Computed values

| Compound | Space group | System | Method | Remark | Result |
|---|---|---|---|---|---|
| AgZn3 | Pmmn, No. 59 | (100) surface plane | DFT (r2SCAN) | - | work function 4.30 eV |
| Ni3OF5 | P1 | - | r2SCAN+U | - | electron density of states mass 19 m_e; effective density of conduction states at 300 K 2.2e+21 per cm³; distance to the next conduction band of its spin 0.07 eV; hole mass 7.9 m_e; hole density of states mass 9.4 m_e; effective density of valence states at 300 K 7.2e+20 per cm³ |
| AlN | - | O-Mg pair (O_N–Mg_Al) | hybrid DFT (HSE06) | - | net spin moment (charge +1) 1 μB; net spin moment (charge 0) 0 μB |
| Tl2SiSe3 | P-1, No. 2 | electron carriers | HSE06 + spin-orbit coupling | - | Seebeck coefficient at 900 K (doping 1e+18 per cm³) -709 μV/K; Seebeck coefficient at 900 K (doping 1e+19 per cm³) -511 μV/K; Seebeck coefficient at 900 K (doping 1e+20 per cm³) -314 μV/K; Seebeck coefficient at 900 K (doping 1e+21 per cm³) -125 μV/K |
| Li2MnSnS4 | Pc, No. 7 | - | DFT-PBEsol | - | net moment 0.62 μB/atom |
| Ca2YWO6 | C2/m, No. 12 | - | r2SCAN+U | - | mean field temperature 38 K; Curie Weiss temperature -40 K |
| CdScO(AsO4) | C2/c, No. 15 | - | DFT (r2SCAN) | - | electrons per atom (filled shells, Cd 4d) 10; band centre from the valence band top (filled shells, Cd 4d) -6.73 eV; electrons per atom (filled shells, Sc 3d) 1.2; band centre from the valence band top (filled shells, Sc 3d) -2.66 eV; electrons per atom (filled shells, As 4s) 0.5; band centre from the valence band top (filled shells, As 4s) -8.85 eV |
| NiAl (110) (Pm-3m) on a BaAg2 (011) (Imma) substrate | - | - | r2SCAN+rVV10 | - | work of separation 1.62 J/m²; shortest distance across 2.54 Å; contact potential 2.56 eV |
| Ag2BiAlS4 | Pmn2_1, No. 31 | - | r2SCAN shifted to the HSE06 gap + spin-orbit coupling | - | refractive index at 589 nm (along a) 3.95; refractive index at 589 nm (along b) 2.87; refractive index at 589 nm (along c) 3.19 |
| V2WPd | Cmmm, No. 65 | - | DFT (r2SCAN) | - | interband ε2 (3 eV) 20; interband ε2 (5 eV) 12 |
| ThRh3 (100) (Pm-3m) contact on GeO2 (100) (P4_2/mnm) | - | - | r2SCAN+rVV10 with HSE06 band edges | this method failed a lab check: a barrier's change between two metals on one substrate | electron barrier 0.63 eV; hole barrier 3.12 eV |
| ordered Hf0.5Zr2.5In2 | P4/mmm, No. 123 | - | DFT (r2SCAN) | - | nearest neighbours (Zr–In) 3.14 Å; nearest neighbours (Hf–Hf) 3.15 Å; nearest neighbours (Zr–Zr) 3.15 Å |
| Rb5AuOBr2 | Cmcm, No. 63 | - | r2SCAN+rVV10 | - | energy above hull 67 meV/atom; cohesive energy 2.79 eV/atom; density 4.29 g/cm³; formation energy with spin-orbit coupling -1.245 eV/atom |
| SnSi5 | Cmc21 | - | DFT-PBEsol | - | theoretical smallest direct gap 0.267 eV |
| Mg2TiO4 | P4_122, No. 91 | - | DFT (r2SCAN) | - | mean phonon frequency (Mg) 340 cm-1; mean phonon frequency (Ti) 314 cm-1; mean phonon frequency (O) 458 cm-1 |
| Sr3LaMn2Ti2O12 | P1 | - | hybrid DFT (HSE06) | - | sizes of the largest moments within atomic spheres (Mn) 3.20 μB |